AgBaAs in P-6m2, #187 was studied in HSE06, where its net magnetic moment equals 0.00 μB per formula unit. Within r2SCAN, PtThGe in P6_3/mmc, #194 is found to have a net magnetic moment of 0.00 μB per formula unit. Within HSE06, Zr2TiGa2 in P4/mbm (remark: other calculations of this phase find no net moment) is found to have a net magnetic moment of 2.32 μB per formula unit. Within r²SCAN+rVV10, IrSi3P3 in P1, #1 is found to have a net magnetic moment of 0.00 μB per formula unit. La2SiB7 in Pmc21 was studied in r2SCAN, where its net magnetic moment equals 0.00 μB per formula unit. Within r2SCAN, lead metatantalate in R-3m, #166 is found to have a net magnetic moment of 0.00 μB per formula unit. Fe2PCl in P-4m2, #115 was studied in PBEsol (remark: another spin order may be lower), where its net magnetic moment equals 4.20 μB per formula unit. Within r2SCAN, copper(I) perrhenate in P3_121, #152 is found to have a net magnetic moment of 0.00 μB per formula unit. Within r²SCAN+rVV10, hexagonal barium zirconium selenide in P6_3/mmc, #194 is found to have a net magnetic moment of 0.00 μB per formula unit. Within r²SCAN+U, V4Mg2O9 in C2/c, #15 is found to have a net magnetic moment of 6.0 μB per formula unit. GeSiO4 in C222_1, #20 was studied in PBEsol, where its net magnetic moment equals 0.00 μB per formula unit. ScZr2N3 in P63mc was studied in PBEsol, where its net magnetic moment equals 0.00 μB per formula unit. Si3B4O12 in I-43d, #220 was studied in r2SCAN, where its net magnetic moment equals 0.00 μB per formula unit. AlW2Si3 in P4mm, #99 was studied in r2SCAN, where its net magnetic moment equals 0.00 μB per formula unit. CdEu4Ba in P4/mmm, #123 was studied in PBEsol (remark: another spin order may be lower), where its net magnetic moment equals 30.15 μB per formula unit. α-ferrous molybdate in C2/m, #12 was studied in r²SCAN+U (remark: the magnetic order is undecided), where its net magnetic moment equals 4.00 μB per formula unit.